Calculated properties

Crystal	Space group	Method	Result
Pt3Ga	I4/mcm	DFT-PBE	cell volume V 245.8 Å³; number of formula units Z 4
Sr2BiTaO6	No. 225	DFT (r2SCAN)	cell volume V 617.8 Å³; number of formula units Z 4; volume per atom 15.44 Å³
Bi2FeAlSe6	No. 146	DFT-PBEsol	cell volume V (hexagonal axes, Z = 3) 728.5 Å³; volume per atom 24.28 Å³
B2 CoFe	-	PET-OMat-S (machine-learned potential)	cell volume V 22.96 Å³; number of formula units Z 1
MgGa2SnAs4	No. 121	PET-MAD-S 1.6 (machine-learned potential)	cell volume V (16 atoms) 403.9 Å³; volume per atom 25.24 Å³
TiZrGe2Si2	No. 22	PET-MAD-S 1.6 (machine-learned potential)	cell volume V 390.5 Å³; number of atoms in the cell 24; volume per atom 16.27 Å³
tetragonal perovskite PbVO3	-	DFT-PBE	cell volume V 72.45 Å³; number of formula units Z 1
ScCuSi	No. 63	r2SCAN+D3(BJ)	cell volume V 186.4 Å³; number of formula units Z 4; volume per atom 15.53 Å³
La2CdAl3	No. 166	DFT (r2SCAN)	cell volume V (hexagonal axes) 418.0 Å³; number of atoms in the cell 18
GeSn2S3Se3	No. 8	DFT (LDA)	cell volume V (Z = 2) 400.8 Å³
BaLaAlO4	No. 107	SCAN+rVV10	cell volume V 187.9 Å³; number of formula units Z 2
sodium hexafluorotantalate	No. 225	PET-OMat-S+D3(BJ) (machine-learned potential)	cell volume V 594.7 Å³; number of atoms in the cell 32
Ta3S2	No. 39	DFT (r2SCAN)	cell volume V (40 atoms) 733.2 Å³
BaSrZr2As4O16	C2/m	DFT-PBEsol	cell volume V 743.7 Å³; number of formula units Z 2
HfW	No. 227	HISS	cell volume V 291.9 Å³; number of formula units Z 8
IrCo3Si4	No. 146	DFT (r2SCAN)	cell volume V (hexagonal axes, 24 atoms) 271.8 Å³